Computed values

r²SCAN+rVV10 predicts that KCuS (space group Pnma) has an elastic stiffness constant C44 of 8.8 GPa, an elastic stiffness constant C55 of 8.8 GPa and an elastic stiffness constant C66 of 3.6 GPa.
r2SCAN meta-GGA predicts that La2Ir2In (space group C2/c) has a bare conduction-electron plasma energy E_p of 2.32 eV, a lowest of the three principal unscreened plasma energies of 2.14 eV, a lowest plasmon frequency of 12.07 eV, an absorptance averaged over the solar spectrum in the opaque limit of 46 %, a visible light transmittance of a 10 nm film of 26 % and a spectral width of the hyperbolic regime of 0.00 eV.
r2SCAN meta-GGA predicts that MoFeNiPt (space group I-4m2) has a C_abs/V of a small sphere in water (400–700 nm) of 8.2 μm²/μm³ and a C_abs/V of a small sphere in water (700–1350 nm) of 3.2 μm²/μm³.
r2SCAN meta-GGA predicts that Y2Ru5Ga9 (space group I4/mmm) has an interband ε_2 at 0.5 eV of 10, an interband ε_2 at 0.75 eV of 12, an interband ε_2 at 1 eV of 17, an interband ε_2 at 1.25 eV of 28, an interband ε_2 at 1.5 eV of 24 and an interband ε_2 at 2 eV of 22.
r2SCAN meta-GGA predicts that La3Ga (space group P2_1/m) has an interband ε_2 at 3 eV of 11 and an interband ε_2 at 5 eV of 5.2.
r2SCAN meta-GGA gives In2RhS4 (space group Imma) (calculated at 300 K) a 3rd-order/2nd-order force ratio in percent for thermal displacements with classical statistics of 19, a percentage contribution of four-phonon processes to the scattering of heat-carrying phonons of 5 and a 100 × κ_C/(κ_P + κ_C) of 5.
r2SCAN meta-GGA predicts that CsBrF6 (space group R-3) has a F_vib(50 K) of 39 meV per atom, a F_vib(100 K) of 34 meV per atom, a F_vib(200 K) of 12 meV per atom, a F_vib(298 K) of -19 meV per atom, a F_vib(600 K) of -156 meV per atom and a F_vib(1000 K) of -395 meV per atom.
r2SCAN meta-GGA gives Mg4AuIn2 (space group I4/mmm) an a-axis resistivity at 300 K of 6.6 μΩ cm and an electrical resistivity along the c axis at 300 K of 12 μΩ cm.
r²SCAN+rVV10 predicts that Cs5CuBi2 (space group R-3m) has an effective mass of electrons of 0.20 m_0.
SCAN predicts that CdSnTe2 (space group P4/mmm) (keeping the PbSnTe2 lattice) has a D(E) averaged from about 0.2 eV below to about 0.2 eV above E_F of 0.235 states/eV per atom and a mean Fermi speed of 5.740 10⁵ m/s.
r2SCAN meta-GGA gives Sr3Ce2UN6 (space group C2/m) a Fermi-level DOS projected onto Sr 4d orbitals (per eV per Sr atom) of 0.14, a Fermi-level DOS projected onto Ce 5d orbitals (per eV per Ce atom) of 0.088, a Fermi-level DOS projected onto Ce 4f orbitals (per eV per Ce atom) of 3.52, a Fermi-level DOS projected onto U 6d orbitals (per eV per U atom) of 0.040, a Fermi-level DOS projected onto U 5f orbitals (per eV per U atom) of 0.070 and a Fermi-level DOS projected onto N 2p orbitals (per eV per N atom) of 0.013.
r²SCAN+D4 predicts that the (11-20) surface of AuCuGa2O4 (space group P-6m2) (4.5 Å film) has a calculated minimum direct band gap of 0.719 eV.
r²SCAN+rVV10 shifted to the HSE06 gap gives Fr2NiVS4 (space group Fddd) a calculated absorption threshold measured from the band-gap energy of 0.04 eV, a direct absorption edge (α = 10 μm⁻¹) of 2.86 eV, an α_direct at λ = 589 nm of 7.9 per μm and an ideal solar cell efficiency for a 0.5 μm thick absorber with direct absorption only of 19.5 %.
r²SCAN+rVV10 shifted to the HSE06 gap gives Rb3CaSn2Br9 (space group P-3m1) an ordinary-ray index of refraction at a wavelength of 589 nm of 2.16 and an index of refraction along c at a wavelength of 589 nm of 2.15.
r²SCAN+rVV10 gives Na2CrU2Se6 (space group C2/m) a calculated band gap E_g of 0.0 eV.
r2SCAN meta-GGA gives the MgCo2B2 (103) surface (space group I4/mmm) (Co-terminated, with B beneath) an outward displacement of the outermost Co atoms relative to the slab centre of -0.04 Å.
r2SCAN meta-GGA gives the inner-shell 2p electrons of Cu atoms in delafossite CuGaO2 (reference: copper, in space group 225) a BE relative to the VBM of 932.30 eV, a core-level shift of -0.40 eV, a core-level shift in the initial-state approximation of -1.39 eV and a core-hole screening contribution to the binding energy shift of 0.99 eV.
MACE-MPA-0 (machine-learned potential) gives CoTiRhSe4 (space group Cm) an E_f of -0.6 eV/atom.
r²SCAN+SOC predicts that mobile electrons in As2Se2S (space group C2/m) (remark: The undoped crystal's own electrons and holes change the coefficient by 10 μV/K or more up to 10¹⁸ per cm³ at 900 K, and the second set's often at heavier doping and lower temperature too. Those values hang on the gap, and on giving electrons and holes the same relaxation time. r2SCAN usually makes a gap too narrow. HSE06 gives these bands a gap of 1.18 eV) has a 300 K Seebeck coefficient when doped to 1e+18 carriers per cubic centimeter of -362 μV/K, a 300 K Seebeck coefficient when doped to 1e+19 carriers per cubic centimeter of -190 μV/K, a 300 K Seebeck coefficient when doped to 1e+20 carriers per cubic centimeter of -81 μV/K and a 300 K Seebeck coefficient when doped to 1e+21 carriers per cubic centimeter of -22 μV/K.
N12 gives TaSn3S2Se6 (space group P3m1) (remark: doubtful: it includes the strain energy of another functional's geometry) an E_f of -0.4 eV/atom.
r2SCAN meta-GGA gives Ca4Cu5Si3 (space group Cm) a ⟨V_Bader⟩(Ca) of 13.4 Å3, a ⟨V_Bader⟩(Cu) of 19.4 Å3 and a ⟨V_Bader⟩(Si) of 23.0 Å3.
r2SCAN meta-GGA predicts that AlTeS2 (space group R-3m) has an interband ε_2 at 3 eV of 7.1 and an interband ε_2 at 5 eV of 3.6.
r2SCAN meta-GGA predicts that BaGaN (space group Cm) has a total magnetic moment per atom of 0.0 Bohr magnetons per atom.
r2SCAN meta-GGA gives Y2Ni3Al9 (space group Cmcm) a ⟨V_Bader⟩(Y) of 15.5 Å3, a ⟨V_Bader⟩(Ni) of 25.2 Å3 and a ⟨V_Bader⟩(Al) of 12.6 Å3.
r2SCAN meta-GGA predicts that Ca4N2ClI (space group R-3m) has an E_f of -1.6 eV/atom.
r2SCAN meta-GGA gives IrAsSe (space group Pca2_1) a mean atoms-in-molecules (AIM) charge on Ir of -0.04 e, a mean atoms-in-molecules (AIM) charge on As of 0.29 e and a mean atoms-in-molecules (AIM) charge on Se of -0.25 e.
r2SCAN meta-GGA gives HfMnAl2 (space group Cmcm) a calculated band gap E_g of 0.0 eV.
r²SCAN+U predicts that NiVF6 (space group R-3) has a bulk modulus K of 31 GPa.
r²SCAN+D3(BJ)-ATM predicts that Sr6S5Se (space group C2/m) (+0.75% biaxial strain in the (001) plane) has a calculated minimum direct band gap of 3.255 eV.
r²SCAN+SOC predicts that p-type conduction in BaRh2Ge2 (space group I4/mmm) (remark: The undoped crystal's own electrons and holes change the coefficient by 10 μV/K or more up to 10²¹ per cm³ at 300 K, up to 10²¹ at 600 K and up to 10²¹ at 900 K, and the second set's often at heavier doping and lower temperature too. Those values, of which some even have their sign reversed, hang on the overlap, and on giving electrons and holes the same relaxation time. HSE06 gives these bands no gap) has a peak relaxation-time-normalized power factor at 300 K of 0.022 ×10¹⁰ W/(m K² s), a peak relaxation-time-normalized power factor at 600 K of 0.074 ×10¹⁰ W/(m K² s) and a peak relaxation-time-normalized power factor at 900 K of 0.064 ×10¹⁰ W/(m K² s).
r2SCAN meta-GGA gives NaAgAl2S4 (space group I-42m) a V_zz(Na) of -1.33 ×10²¹ V/m², a Na quadrupolar asymmetry parameter η_Q of 0.00, a magnitude of C_Q(Na) of 3.34 MHz, a maximum sodium nuclear quadrupole resonance (NQR) frequency of 1.67 MHz, a V_zz(Ag) of -8.03 ×10²¹ V/m² and an Ag quadrupolar asymmetry parameter η_Q of 0.00.
r²SCAN+rVV10 predicts that Na3MnTi2Te6 (space group C2/m) has a V_zz(Mn) of 2.51 ×10²¹ V/m², a Mn quadrupolar asymmetry parameter η_Q of 0.08, a magnitude of C_Q(Mn) of 20.0 MHz, a maximum manganese nuclear quadrupole resonance (NQR) frequency of 6.00 MHz, a V_zz(Ti) of 2.60 ×10²¹ V/m² and a Ti quadrupolar asymmetry parameter η_Q of 0.83.